{"compound": "SrNiSn2", "space_group": "Pnma", "method": "r2SCAN", "magnitude of the Ni quadrupole coupling constant [MHz]": 4.57, "highest pure quadrupole resonance frequency of nickel [MHz]": 2.45}
{"compound": "tetragonal In2LaGe", "space_group": "P4mm, no. 99", "method": "r2SCAN", "elastic modulus c11 [GPa]": 113, "elastic modulus c12 [GPa]": 33.4, "elastic modulus c13 [GPa]": 40.9, "elastic modulus c33 [GPa]": 67.6, "elastic modulus c44 [GPa]": 40.1, "elastic modulus c66 [GPa]": 44.4}
{"compound": "amorphous W74P18Pt8", "method": "r2SCAN", "remark": "a learned potential made the glass", "density ρ [g/cm³]": 16.8}
{"compound": "triclinic TiMg4N4", "space_group": "P-1, no. 2", "method": "HSE06", "volume [Å³/atom]": 11.8}
{"compound": "In4TaNb3O16", "space_group": "C2", "method": "PBEsol", "remark": "doubtful", "harmonic mean of the directional hole effective masses [m₀]": 3.086}
{"compound": "Sc2IrGa5", "space_group": "I4/mmm", "method": "r2SCAN", "worst-axis ρ0λ [×10⁻¹⁶ Ω m²]": 12.5}
{"compound": "monoclinic Np2LaK3Te6", "space_group": "C2/m, no. 12", "method": "r²SCAN+rVV10", "valence band effective density of states Nv at 300 K [cm⁻³]": 1.3e+19, "splitting between the top valence band and the next same-spin band [eV]": 0.10, "separation of the valence-band edges of the two spin channels [eV]": 0.91}
{"compound": "scheelite-type scandium vanadate", "system": "nitrogen at the oxygen position (N_O), optimal growth conditions for forming the defect", "method": "r²SCAN with HSE06 band edges", "remark": "further charges may be stable", "formation energy at the VBM for charge state +3 [eV]": -1.71, "formation energy at the VBM for charge state +1 [eV]": 1.73, "formation energy at the VBM for charge state 0 [eV]": 3.70, "formation energy at the VBM for charge state -1 [eV]": 5.54}